Sr2NiO2Br2 in I4/mmm, tetragonal, no spin by r²SCAN+D3(BJ) (remark: doubtful: it includes the strain energy of another functional's geometry) => E − E(FM start) 99.99 meV per Ni atom